First-principles data

According to r²SCAN, BiAlCrO6 (space group P42nm) has a shear modulus of 89.6 GPa, a Young's modulus E of 235 GPa, a Poisson's coefficient ν of 0.31, a ρ of 6.71 g/cm^3, a B of 207 GPa and a universal anisotropy index A^U of 1.4.
According to revTPSS, Ta5W intermetallic (space group C2/m) has a ρ of 17.46 g/cm^3 and a N(E_F) of 1.07 per eV per atom.
At the PET-OMat-S (machine-learned potential) level, SrHgSi (strontium mercury silicide) (space group P6_3/mmc) shows a minimum optical phonon frequency ω_min at the Γ point (imaginary modes negative) of -25.74 cm^-1.
At the r2SCAN+rVV10 level, BaPtAuSb2 (space group P21/m) shows an imaginary part of the interband dielectric function at 0.5 eV of 52, an imaginary part of the interband dielectric function at 0.75 eV of 39, an imaginary part of the interband dielectric function at 1 eV of 28, an imaginary part of the interband dielectric function at 1.25 eV of 18, an imaginary part of the interband dielectric function at 1.5 eV of 16 and an imaginary part of the interband dielectric function at 2 eV of 11.
According to r2SCAN + SOC, Mg2PoS (space group I-42d) has a valence-band spin-splitting energy of 0.00 meV and a CB spin splitting of 0.00 meV.
According to r²SCAN, Cd2BiCl (cadmium bismuth chloride) (space group R3m) has a ρ of 5.576 g/cm^3, a nearest-neighbor distance averaged over all atoms of 2.820 angstrom, a cell parameter a of 4.848 angstrom, a lattice constant c of 20.60 angstrom and an average distance from the Bi site to its 4 nearest neighbors of 2.808 angstrom.
At the r²SCAN level, CaAu6Al3 (space group P1) shows a heat of formation of -0.46 eV per atom.
According to r2SCAN+U, CaLaAgFeO6 (space group Pc) has an average volume of silver atoms by Bader partitioning of 13.4 Å^3, an average volume of calcium atoms by Bader partitioning of 11.5 Å^3, an average volume of lanthanum atoms by Bader partitioning of 17.5 Å^3, an average volume of iron atoms by Bader partitioning of 7.4 Å^3 and an average volume of oxygen atoms by Bader partitioning of 13.0 Å^3.
At the r²SCAN level, La2Pd3CuP4 (lanthanum palladium copper phosphide) (space group P-4m2) shows a mean atoms-in-molecules (AIM) charge on La of 1.65 e, a mean atoms-in-molecules (AIM) charge on Pd of -0.36 e, a mean atoms-in-molecules (AIM) charge on Cu of 0.18 e and a mean atoms-in-molecules (AIM) charge on P of -0.60 e.
According to r2SCAN+rVV10, BH6N (space group Cmc2_1) has an average volume of nitrogen atoms by Bader partitioning of 14.3 Å^3, an average volume of hydrogen atoms by Bader partitioning of 7.0 Å^3 and an average volume of boron atoms by Bader partitioning of 3.0 Å^3.
At the r²SCAN level, RbK3Cr2O8 (rubidium potassium chromium oxide) (space group P-3m1) shows a conduction-band density-of-states effective mass of 9.6 m_e, an effective density of states in the conduction band at 300 K of 7.5e+20 cm^-3, a splitting between the lowest and second-lowest conduction bands of 0.04 eV, an effective mass of holes of 9.5 m_e, a valence-band density-of-states effective mass of 13 m_e and an effective DOS N_v (T = 300 K) of 1.1e+21 cm^-3.
According to SevenNet-0 (machine-learned potential), Cd5Zn2Se7 (cadmium zinc selenide) (space group R3m) has a second-order elastic constant C44 of 12.40 GPa, a Voigt-Reuss-Hill Poisson ratio ν_VRH of 0.358, a longitudinal wave speed c_L in a polycrystal of 3.548 km s⁻¹, an isotropic aggregate V_S of 1.666 km s⁻¹ and a Debye temperature derived from elastic moduli of 183.7 K.
According to r²SCAN, NaSr2 (space group I4/mmm) has a real part of the relative permittivity at 633 nm of -7.2 and an optical dielectric constant (imaginary part, 633 nm) of 3.0.
According to r²SCAN, a (001)-oriented surface of BaCuO2 (barium copper oxide) (space group Cmcm) has a specific surface energy of 0.76 J/m^2.
At the r²SCAN level, Ba2PtAu2 intermetallic (space group C2/m) shows an incompressibility of 45 GPa.
According to r²SCAN, B4F2Nd4O11 (space group C2/c) (remark: 4f levels left out) has a band-gap shift per unit pressure of 22.5 meV/GPa, a calculated dE_g/d ln V of -3.39 eV, a calculated change in the smallest direct energy gap per unit volumetric strain of -3.98 eV and a B of 151 GPa.
According to r²SCAN, SrCa3Hf4O12 (strontium calcium hafnium oxide) (space group Pm) has a refractive index for light polarized along the b axis of 2.013, a RI for light linearly polarised in the direction θ = 52° (from z), φ = 180° (from x) of 2.022 and a RI for light linearly polarised in the direction θ = 38° (from z), φ = 0° (from x) of 2.028.
At the MACE-MPA-0+D3(BJ) (machine-learned potential) level, SnPbTi2O6 (space group I4mm) shows a heat of formation of -2.51 eV per atom.
According to r²SCAN, Be2C2Si (space group P4_2/nmc) has a ρ of 2.84 g/cm^3, an energy relative to the most stable decomposition products of 187 meV per atom and a cohesive energy of the solid of 5.61 eV per atom.
According to HSE06 + SOC, electrons in Ag2PbO2 (space group C2/c) has a S (300 K, doping 1e+18 cm⁻³) of -419 μV/K, a S (300 K, doping 1e+19 cm⁻³) of -228 μV/K, a S (300 K, doping 1e+20 cm⁻³) of -79 μV/K and a S (300 K, doping 1e+21 cm⁻³) of -28 μV/K.
At the r²SCAN level, Cd9Li (space group Pmmm) (remark: without LO-TO splitting) shows a highest-frequency Γ mode without LO–TO splitting of 291 cm^-1.
According to r²SCAN, LaNiSb (space group P63/mmc) has a mean atomic volume of 23.8 Å³/atom.
According to r2SCAN+U, BiNi4O8 (bismuth nickel oxide) (space group R-3) has a ρλ product along the least favorable axis of 298 ×10⁻¹⁶ Ω m².
At the PBEsol level, Ni5Pd4 intermetallic (space group I4/mmm) shows a minority-spin electron-phonon coupling constant λ of 0.42 and a transport e-ph coupling strength of minority-spin electrons of 0.45.
According to PBEsol, Cl5FK2Tc (space group I4mm) has a heat of formation of -1.48 eV per atom.
At the r2SCAN+rVV10 with HSE06 band edges level, Li on Cd's site in HgCd2SeS2 (space group Cmc21) (remark: further charges may be stable) shows an ε(+1/-1) − E_v of 0.05 eV and an E_c − ε(+1/-1) of 1.34 eV.
According to r2SCAN+rVV10, La6Sb2SnTe3 (space group C2/m) has an average volume of lanthanum atoms by Bader partitioning of 24.8 Å^3, an average volume of tin atoms by Bader partitioning of 44.6 Å^3, an average volume of antimony atoms by Bader partitioning of 44.4 Å^3 and an average volume of tellurium atoms by Bader partitioning of 44.1 Å^3.
At the PBEsol level, AsSbU (space group P4/nmm) shows a ρ of 10.44 g/cm^3, a nearest-neighbor distance averaged over all atoms of 2.955 angstrom, a cell parameter a of 4.097 angstrom, a lattice constant c of 8.242 angstrom and an average distance from the Sb site to its 5 nearest neighbors of 3.056 angstrom. When it is measured, the density is 9.9 g/cm³ (Cu2Sb type, X-ray density, X-ray diffraction) and a = 4.152, c = 8.463 Å (Cu2Sb type, X-ray diffraction).
At the r²SCAN level, Li5InSe4 (space group Pmmn) shows an electric field gradient V_zz at In of -4.26 ×10²¹ V/m², a quadrupole asymmetry parameter for indium of 0.32, a magnitude of e²qQ/h at the In site of 79.6 MHz and a position of the highest-frequency peak in the indium NQR spectrum of 13.2 MHz.
According to rev-vdW-DF2, Zr2C (space group P-31m) has a density of electronic states g(E) within roughly 0.2 eV on either side of the Fermi level of 1.032 states/eV per atom.
At the r²SCAN level, Ge2Ru3SiY3 (space group P-62m) shows a mean atoms-in-molecules (AIM) charge on Y of 1.66 e, a mean atoms-in-molecules (AIM) charge on Ru of -0.85 e, a mean atoms-in-molecules (AIM) charge on Ge of -1.26 e and a mean atoms-in-molecules (AIM) charge on Si of 0.11 e.
According to r2SCAN+U+rVV10, Ag2MnI4 (silver manganese iodide) (space group P-42m) has a nearest-neighbour Mn–I distance of 2.77 angstrom and a nearest-neighbour Ag–I distance of 2.83 angstrom.